Simulation summary

| Compound | Space group | System | Method | Remark | Result |
|---|---|---|---|---|---|
| ordered W0.75Mo0.25S2 | P-6m2 | at 600 K | r²SCAN+rVV10 | - | median speed (heat carriers along the worst direction) 1.4 km/s; median lifetime (heat carriers along the worst direction) 82 ps |
| CaZnOS (calcium zinc oxysulfide) | P63mc | N_S, in the growth that favours it most | r²SCAN with HSE06 band edges | - | formation energy with Fermi level in mid gap 1.73 eV |
| rubidium sodium thulium fluoride RbNa2TmF6 | R3 | v_F, site 9b at 0.01 0.34 0.13 | HSE | 4f levels left out | transition level above valence band (+1/0) 7.17 eV; transition level below conduction band (+1/0) 1.35 eV; transition level above valence band (0/-1) 8.08 eV; transition level below conduction band (0/-1) 0.45 eV |
| intermetallic Ca2AgGa5 | Cmcm | - | r²SCAN | - | plasma frequency 3.84 eV; rms Fermi velocity 5.80 ×10⁵ m/s; resistivity times mean free path 20.7 ×10⁻¹⁶ Ω m²; lowest plasma frequency 2.62 eV; highest plasma frequency 4.75 eV; resistivity times mean free path along best axis 13.8 ×10⁻¹⁶ Ω m² |